Calculated properties

[LDA] MnBi2Te4 in R-3m, #166, sheet, 2 ML: average electron effective mass = 0.73 m_0
[WC] Al3PAs2 in P3m1, +1% biaxial strain in the (10-10) plane: average electron effective mass = 0.32 m_0
[TPSS] clinopyroxene MgGeO3 in C2/c, #15, at p = 6 GPa: average electron effective mass = 0.34 m_0
[r²SCAN] Ba2GaTaO6 in Fm-3m, #225: average electron effective mass = 1.59 m_0
[r²SCAN] GePS3 in Pc, #7, at the lattice parameters of SnPS3: average electron effective mass = 0.80 m_0
[PBEsol] KAsS2 in R-3m, #166: average electron effective mass = 0.22 m_0
[WC] O3-NaRhO2 in R-3m, #166: average electron effective mass = 0.86 m_0
[optB88-vdW] ScInN2 in P-4m2, #115, +1% equibiaxial strain in (001): average electron effective mass = 0.27 m_0
[r²SCAN] NaLiHgS2 in P3m1: average electron effective mass = 0.17 m_0
[vdW-DF-cx] NaAu3Se2 in P-3m1, #164: average electron effective mass = 0.23 m_0
[GLLB-SC] GaAl2P2As in P3m1, +2% biaxial strain in the (0001) plane: average electron effective mass = 0.17 m_0
[PBEsol] Ba2BeN2 in I4/mmm, #139 (remark: doubtful): average electron effective mass = 0.45 m_0
[PBE] ScGaN2 in P3m1, #156, under biaxial strain of +2% in the (0001) plane, other dimensions fixed: average electron effective mass = 0.20 m_0
[PBE+rVV10L] MgZnO2 in P-4m2, +1% biaxial strain in the (100) plane: average electron effective mass = 0.25 m_0
[PBEsol] antifluorite Li2Se in Fm-3m, at 8 GPa: average electron effective mass = 0.34 m_0
[r²SCAN] ZnO in F-43m, at 6 GPa: average electron effective mass = 0.18 m_0 [expt.: ZnO (hexagonal (C6v), P63mc) at ambient pressure: electron mass 0.28 m_e (single crystal)]